- SrCuAtO6 (space group P312): r²SCAN+U Cu–O nearest-neighbor distance 1.99 Å, At–O nearest-neighbor distance 2.00 Å, Sr–O nearest-neighbor distance 2.54 Å
- ordered La3SiTe1.5Se0.5 (space group C2/m): r²SCAN+rVV10 La–Si nearest-neighbor distance 2.98 Å, La–Se nearest-neighbor distance 3.10 Å, La–Te nearest-neighbor distance 3.25 Å
- SrCo3(CO3)4 (space group R3): r²SCAN+U C–O nearest-neighbor distance 1.27 Å, Co–O nearest-neighbor distance 2.04 Å, Sr–O nearest-neighbor distance 2.48 Å
- NiCu6Au (space group P4/mmm): DFT-r2SCAN shortest Cu–Cu bond length 2.49 Å, Ni–Cu nearest-neighbor distance 2.49 Å, Cu–Au nearest-neighbor distance 2.59 Å
- CsYBeSe3 (space group Cmcm): r²SCAN+rVV10 Be–Se nearest-neighbor distance 2.23 Å, Y–Se nearest-neighbor distance 2.80 Å, Cs–Se nearest-neighbor distance 3.60 Å
- silicon (space group C2/m): DFT-r2SCAN shortest Si–Si bond length 2.34 Å
- lanthanum oxysulfate (space group I-42m): DFT-r2SCAN S–O nearest-neighbor distance 1.47 Å, La–O nearest-neighbor distance 2.42 Å
- Rb2TlMgF5 (space group Immm): DFT-r2SCAN Mg–F nearest-neighbor distance 2.00 Å, Rb–F nearest-neighbor distance 2.76 Å, Tl–F nearest-neighbor distance 2.99 Å
- Sr2Rh4ZnAs3 (space group P-4m2): DFT-r2SCAN Rh–As nearest-neighbor distance 2.44 Å, Rh–Zn nearest-neighbor distance 2.49 Å, Sr–Rh nearest-neighbor distance 3.25 Å
- SrRuAl11 (space group C2/m): DFT-r2SCAN Ru–Al nearest-neighbor distance 2.61 Å, shortest Al–Al bond length 2.62 Å, Sr–Al nearest-neighbor distance 3.28 Å
- C10H10CuN2O4 (space group P-1): r²SCAN+rVV10 H–C nearest-neighbor distance 1.08 Å, N–C nearest-neighbor distance 1.16 Å, C–O nearest-neighbor distance 1.26 Å, shortest C–C bond length 1.38 Å, Cu–O nearest-neighbor distance 1.97 Å
- iron monoaluminide (space group P4/mmm): DFT-r2SCAN Fe–Al nearest-neighbor distance 2.55 Å